Simulation summary

## Pm-3m LaAlO3(110) on Ia-3 Lu2O3(110)
r2SCAN+rVV10 with HSE06 band edges results
valence offset (film less substrate): 0.00 eV
conduction offset (film less substrate): -0.84 eV

## P43212 copper(I) sulfide (100) deposited on P-4m2 AlInP2(100) [zincblende (110)]
r2SCAN+rVV10 with HSE06 band edges results
valence offset (film less substrate): 0.18 eV
conduction offset (film less substrate): -0.69 eV

## Fm-3m silver chloride (100) deposited on P63/mmc tungsten diselenide (0001)
r2SCAN+rVV10 with HSE06 band edges results
valence offset (film less substrate): -0.630 eV
conduction offset (film less substrate): 0.314 eV

## P63mc magnesium telluride (11-20) deposited on P4mm lead titanate (100)
r2SCAN+rVV10 with HSE06 band edges results
valence offset (film less substrate): 1.67 eV
conduction offset (film less substrate): 1.93 eV

## C2/m BaBiO3(111) on P21/c As2Se3(010)
r2SCAN+rVV10 with HSE06 band edges results
valence offset (film less substrate): -0.149 eV
conduction offset (film less substrate): -1.53 eV

## Pm-3m Na3OCl(100) deposited on P4/nmm BaZrN2(001)
r2SCAN+rVV10 with HSE06 band edges results
valence offset (film less substrate): -2.28 eV
conduction offset (film less substrate): -0.605 eV

## Pmc21 InGaN2(010) [wurtzite (10-10)] deposited on P2/c gadolinium tantalate (001)
r2SCAN+rVV10 with HSE06 band edges results
remark: 4f levels left out
valence offset (film less substrate): 2.50 eV
conduction offset (film less substrate): -1.50 eV

## Fm-3m strontium sulfide (100) deposited on Imma zinc orthostannate (001) [spinel (100)]
r2SCAN+rVV10 with HSE06 band edges results
valence offset (film less substrate): 1.11 eV
conduction offset (film less substrate): 1.71 eV

## F-43m gallium phosphide (100) deposited on I-42d CaGeN2(001)
r2SCAN+rVV10 with HSE06 band edges results
valence offset (film less substrate): 1.13 eV
conduction offset (film less substrate): -0.67 eV

## P-421m BaTe3(001) on C2/m Al2O3(100)
r2SCAN+rVV10 with HSE06 band edges results
valence offset (film less substrate): 1.44 eV
conduction offset (film less substrate): -3.82 eV

## P21/m zirconium triselenide (001) deposited on Cmcm tantalum(V) nitride (001)
r2SCAN+rVV10 with HSE06 band edges results
valence offset (film less substrate): -0.208 eV
conduction offset (film less substrate): -1.50 eV

## Fm-3m calcium fluoride (111) deposited on C2/c bismuth tetratitanate (201)
r2SCAN+rVV10 with HSE06 band edges results
valence offset (film less substrate): -2.47 eV
conduction offset (film less substrate): 3.47 eV

## P42/nmc zirconia(100) deposited on Cmc21 Ca3Ti2O7(100)
r2SCAN+rVV10 with HSE06 band edges results
valence offset (film less substrate): 0.30 eV
conduction offset (film less substrate): 1.96 eV

## Pa-3 MgTe2(110) on P4mm BaTiO3(110)
r2SCAN+rVV10 with HSE06 band edges results
valence offset (film less substrate): 2.34 eV
conduction offset (film less substrate): 0.80 eV

## P-4m2 InGaP2(112) [zincblende (110)] on F-43m ScPtSb(110)
r2SCAN+rVV10 with HSE06 band edges results
valence offset (film less substrate): -1.09 eV
conduction offset (film less substrate): -0.08 eV

## R-3m RbHoS2(10-14) deposited on P-3m1 tin disulfide (0001)
r2SCAN+rVV10 with HSE06 band edges results
remark: 4f levels left out
valence offset (film less substrate): 1.74 eV
conduction offset (film less substrate): 2.61 eV

## Pna21 zinc germanium nitride (100) deposited on C2/m HgCdO2(100)
r2SCAN+rVV10 with HSE06 band edges results
valence offset (film less substrate): 0.49 eV
conduction offset (film less substrate): 1.91 eV

## C2/m barium bismuthate (10-1) deposited on R-3m RbErS2(10-14), coincidence cell 2
r2SCAN+rVV10 with HSE06 band edges results
remark: 4f levels left out
valence offset (film less substrate): 0.143 eV
conduction offset (film less substrate): -2.43 eV

## Cmcm InI(001) on R-3c Al2O3(01-12)
r2SCAN+rVV10 with HSE06 band edges results
valence offset (film less substrate): 3.29 eV
conduction offset (film less substrate): -3.49 eV

## Pn-3m cuprous oxide (110) deposited on F-43m silicon carbide (110)
r2SCAN+rVV10 with HSE06 band edges results
valence offset (film less substrate): 0.67 eV
conduction offset (film less substrate): 0.39 eV

## R-3c GaBO3(10-14) on P21/c CaTiSiO5(100)
r2SCAN+rVV10 with HSE06 band edges results
valence offset (film less substrate): 0.05 eV
conduction offset (film less substrate): 1.62 eV

## Fdd2 gold(III) oxide (110) deposited on F-43m gallium arsenide (110)
r2SCAN+rVV10 with HSE06 band edges results
valence offset (film less substrate): -0.720 eV
conduction offset (film less substrate): 0.475 eV

## I-42d zinc tin phosphide (100) deposited on F-43m gallium arsenide (100), coincidence cell 2
r2SCAN+rVV10 with HSE06 band edges results
remark: not checked against measurements
valence offset (film less substrate): -0.35 eV
conduction offset (film less substrate): 0.06 eV
lab value: the interface of GaAs with ZnSnP2: valence band offset = 0.13 eV (in size, staggered gaps), conduction band offset = 0.03 eV (in size, staggered gaps)

## F-43m GaSb(110) on I-42d AgAlTe2(110)
r2SCAN+rVV10 results
remark: not checked against measurements
valence offset (film less substrate): 0.72 eV
conduction offset (film less substrate): -0.56 eV

## F-43m aluminum antimonide (110) deposited on Fm-3m germanium telluride (100)
r2SCAN+rVV10 with HSE06 band edges results
valence offset (film less substrate): -0.41 eV
conduction offset (film less substrate): 0.86 eV

## Fm-3m sodium fluoride (100) deposited on R3m IGZO(11-20)
r2SCAN+rVV10 with HSE06 band edges results
valence offset (film less substrate): -3.04 eV
conduction offset (film less substrate): 2.81 eV

## Fm-3m hafnium oxide (110) deposited on P21/c tantalum oxynitride (100)
r2SCAN+rVV10 with HSE06 band edges results
valence offset (film less substrate): 0.111 eV
conduction offset (film less substrate): 2.47 eV

## P4/nmm NdSF(001) deposited on F-43m silicon carbide (100)
r2SCAN+rVV10 with HSE06 band edges results
remark: 4f levels left out
valence offset (film less substrate): -0.17 eV
conduction offset (film less substrate): -0.34 eV

## P-4m2 InGaAs2(100) [zincblende (110)] deposited on I-42d zinc tin phosphide (110)
r2SCAN+rVV10 with dielectric-dependent hybrid r2SCAN band edges results
remark: not checked against measurements
valence offset (film less substrate): 0.46 eV
conduction offset (film less substrate): -0.73 eV

## P63/mmc indium monoselenide (0001) deposited on Pnnm indium monosulfide (100)
r2SCAN+rVV10 with HSE06 band edges results
valence offset (film less substrate): 1.67 eV
conduction offset (film less substrate): 0.901 eV

## P-3m1 AgScSe2(0001) on P41212 TeO2(110), fit 2
r2SCAN+rVV10 with HSE06 band edges results
valence offset (film less substrate): 2.25 eV
conduction offset (film less substrate): -0.520 eV

## Ibam silicon diselenide (110) deposited on I-42m copper zinc germanium selenide (001)
r2SCAN+rVV10 with HSE06 band edges results
valence offset (film less substrate): -1.96 eV
conduction offset (film less substrate): -0.10 eV